DFT results

K₃Zn₂F₇ in I4/mmm; DFT-r2SCAN; unit cell volume 345.8 Å³; number of atoms in the cell 24; volume per atom 14.41 Å³